Calculated properties

GGA-PBEsol run on MoSe2 (space group P-3m1) finished: unit cell volume (3 atoms) = 60.01 Å³
LDA run on tetragonal pentamolybdenum trisilicide finished: unit cell volume (Z = 4) = 441.9 Å³
GGA-PBEsol run on CsCl-type LiAg (space group #221) finished: unit cell volume (2 atoms) = 30.07 Å³
r²SCAN run on DyFeSi (space group #129) finished: unit cell volume (6 atoms) = 108.0 Å³
GGA-PBEsol run on zinc silicon nitride (ZnSiN2) (space group #160) finished: unit cell volume (hexagonal axes) = 125.5 Å³, number of formula units Z = 3
SOGGA11 run on SnSi2Ge4C (space group Pm) finished: unit cell volume (8 atoms) = 159.9 Å³
r²SCAN run on Ba2Pt (space group #166) finished: unit cell volume (hexagonal axes, 9 atoms) = 413.8 Å³
r²SCAN run on ScZrRhCu (space group #216) finished: unit cell volume = 275.0 Å³, number of atoms in the cell = 16
PET-MAD-S 1.6 (machine-learned potential) run on Si3CGe2 (space group #44) finished: unit cell volume = 202.4 Å³, number of formula units Z = 2
EAM (force field) run on Ta2WMo (space group #123) finished: unit cell volume = 66.96 Å³, number of formula units Z = 1
PBE+U run on sodium indate (NaInO2) (space group #166) finished: unit cell volume (hexagonal axes) = 191.8 Å³, number of formula units Z = 3, volume per atom = 15.98 Å³
vdW-DF3-opt2 run on AlN (space group F-43m) finished: unit cell volume = 84.40 Å³, number of formula units Z = 4, volume per atom = 10.55 Å³